Computed values

| compound | space group | method | remark | result |
|---|---|---|---|---|
| As2EuPa | R-3m, no. 166 | r2SCAN+rVV10 | - | unit cell volume (hexagonal axes, 12 atoms) 312.8 Å³ |
| In2Mg2Se3Te2 | P-3m1, no. 164 | r2SCAN+D3(BJ) | - | volume of the conventional unit cell (9 atoms) 253.3 Å³ |
| PtSi3Sr | I4mm, no. 107 | HSE06 hybrid DFT | - | unit-cell volume (10 atoms) 183.7 Å³; volume per atom 18.37 Å³ |
| MnNi | P-6m2, no. 187 | DFT (PBEsol) | not the ground state; doubtful | volume of the conventional unit cell 20.55 Å³; number of formula units Z 1; volume per atom 10.27 Å³ |
| AgSbSr | P63/mmc, no. 194 | PET-OMAD-S (machine-learned potential) | - | unit-cell volume (6 atoms) 164.5 Å³; volume per atom 27.41 Å³ |
| HfMgRhRu | F-43m, no. 216 | AM05 | - | cell volume (16 atoms) 250.0 Å³ |
| CNNi3 | Cmcm, no. 63 | DFT (PBEsol) | - | volume of the conventional unit cell 169.3 Å³; number of formula units Z 4 |
| BaFeO6Pu | P-31c, no. 163 | r2SCAN+U | - | cell volume (18 atoms) 287.5 Å³ |
| MgO12V5 | C2, no. 5 | r2SCAN meta-GGA | - | volume of the conventional unit cell (36 atoms) 479.2 Å³ |
| MgZn5 | R32, no. 155 | DFT (PBEsol) | - | unit cell volume (hexagonal axes) 270.2 Å³; number of formula units Z 3 |
| Ba2CoO6Sb | C2/c, no. 15 | DFT (PBEsol) | - | volume of the conventional unit cell 523.2 Å³; number of formula units Z 4; volume per atom 13.08 Å³ |
| BaCsSb | P4/nmm, no. 129 | optB88-vdW | - | unit cell volume 307.0 Å³; number of atoms in the cell 6 |